Simulation summary

Pr₃RhTe₄ [P3₂] by r²SCAN+rVV10 (remark: 4f moments left out) => total magnetic moment per formula unit 0.00 μB
LuTaN2 [P63/mmc] by r2SCAN => total magnetic moment per formula unit 0.00 μB
hexagonal FeInO3 [P63/mmc] by r²SCAN+rVV10 => total magnetic moment per formula unit 0.00 μB
chalcopyrite AgGaS2 [I-42d] by r2SCAN => total magnetic moment per formula unit 0.00 μB
HfH₃(BH₄) [Pccm] by PBE => total magnetic moment per formula unit 0.00 μB
ScI2Cl [C2/m] by r²SCAN+rVV10 => total magnetic moment per formula unit 0.00 μB
CuGeO₃ (copper germanate) [Pbam] by r2SCAN => total magnetic moment per formula unit 0.00 μB
SrPa₂O₆ [P3̄m1] by HSE06 => total magnetic moment per formula unit 0.00 μB
MnCoNi₆ [P4/mmm] by PBE => total magnetic moment per formula unit 9.15 μB
Sn2ClF5 [P1] by optB86b-vdW => total magnetic moment per formula unit 0.00 μB
CsAuCl₂ [I4/mcm] by r²SCAN+rVV10 => total magnetic moment per formula unit 0.00 μB
MgPd₂Sn [P6₃/mmc] by r2SCAN => total magnetic moment per formula unit 0.00 μB
WVSeTe₃ [P3m1] by LDA (remark: another spin order may be lower) => total magnetic moment per formula unit 0.68 μB
RhCoNiAl₃ [P4mm] by r2SCAN (remark: another spin order may be lower) => total magnetic moment per formula unit 0.77 μB
PbPoF₆ [R3̄] by r²SCAN+rVV10 => total magnetic moment per formula unit 0.00 μB
TiNiCo₄ [F4̄3m] by rev-vdW-DF2 (remark: another spin order may be lower) => total magnetic moment per formula unit 5.34 μB